Simulation summary

| Crystal | Symmetry | Method | Result |
|---|---|---|---|
| Ba3Au2Ga4 | C2/m | r²SCAN | second-order elastic constant C11 65.1 GPa; second-order elastic constant C12 32.7 GPa; second-order elastic constant C13 36.1 GPa; second-order elastic constant C22 80.1 GPa; second-order elastic constant C23 33.8 GPa; second-order elastic constant C33 66.1 GPa |
| Y4ScP5 | I4/m | r²SCAN | second-order elastic constant C11 197 GPa; second-order elastic constant C12 45.8 GPa; second-order elastic constant C13 32.4 GPa; second-order elastic constant C33 208 GPa; second-order elastic constant C44 51.4 GPa; second-order elastic constant C66 64.6 GPa |
| Ba8Pd5Au | I-4 | r²SCAN | second-order elastic constant C11 48.5 GPa; second-order elastic constant C12 14.4 GPa; second-order elastic constant C13 15.4 GPa; second-order elastic constant C33 49.1 GPa; second-order elastic constant C44 8.1 GPa; second-order elastic constant C66 7.3 GPa |
| LaCF | C2/m | r²SCAN | second-order elastic constant C11 124 GPa; second-order elastic constant C12 58.7 GPa; second-order elastic constant C13 60.1 GPa; second-order elastic constant C22 154 GPa; second-order elastic constant C23 72.0 GPa; second-order elastic constant C33 158 GPa |